Computed values

* trigonal Hf3TiP4 (P3m1): r²SCAN electric field gradient V_zz at Ti -2.00 ×10²¹ V/m², Ti-site field-gradient asymmetry parameter 0.00, absolute value of eQV_zz/h at the titanium nucleus 12.0 MHz, highest pure quadrupole resonance frequency of titanium 2.56 MHz
* orthorhombic La3Pd2Al9 (Immm): r²SCAN electric field gradient V_zz at Pd 2.28 ×10²¹ V/m², Pd-site field-gradient asymmetry parameter 0.82, absolute value of eQV_zz/h at the palladium nucleus 36.4 MHz, highest pure quadrupole resonance frequency of palladium 9.90 MHz
* VCr5Rh6 (Immm): r²SCAN electric field gradient V_zz at V 0.98 ×10²¹ V/m², V-site field-gradient asymmetry parameter 0.56, absolute value of eQV_zz/h at the vanadium nucleus 1.23 MHz, highest pure quadrupole resonance frequency of vanadium 0.256 MHz
* cubic Cs2NaYbCl6 (Fm-3m): r2SCAN+rVV10 electric field gradient V_zz at Cs -0.119 ×10²¹ V/m², Cs-site field-gradient asymmetry parameter 0.00, absolute value of eQV_zz/h at the cesium nucleus 0.0099 MHz, highest pure quadrupole resonance frequency of cesium 0.0021 MHz, electric field gradient V_zz at Na -0.007 ×10²¹ V/m², Na-site field-gradient asymmetry parameter 0.00
* hexagonal Mn3Ge: r²SCAN electric field gradient V_zz at Mn -4.28 ×10²¹ V/m², Mn-site field-gradient asymmetry parameter 0.17, absolute value of eQV_zz/h at the manganese nucleus 34.1 MHz, highest pure quadrupole resonance frequency of manganese 10.2 MHz, electric field gradient V_zz at Ge -1.04 ×10²¹ V/m², Ge-site field-gradient asymmetry parameter 0.99
* TlNiAsBr6 (P312): r2SCAN+U+rVV10 electric field gradient V_zz at Tl -6.06 ×10²¹ V/m², Tl-site field-gradient asymmetry parameter 0.00, electric field gradient V_zz at Ni 0.36 ×10²¹ V/m², Ni-site field-gradient asymmetry parameter 0.00, absolute value of eQV_zz/h at the nickel nucleus 1.41 MHz, highest pure quadrupole resonance frequency of nickel 0.707 MHz
* tetragonal Tl9ScTe6 (I4/m): r2SCAN+rVV10 electric field gradient V_zz at Sc -1.90 ×10²¹ V/m², Sc-site field-gradient asymmetry parameter 0.00, absolute value of eQV_zz/h at the scandium nucleus 10.1 MHz, highest pure quadrupole resonance frequency of scandium 2.17 MHz
* Sc3Ni3In (Cmcm): r²SCAN electric field gradient V_zz at In 20.3 ×10²¹ V/m², In-site field-gradient asymmetry parameter 0.40, absolute value of eQV_zz/h at the indium nucleus 379 MHz, highest pure quadrupole resonance frequency of indium 62.3 MHz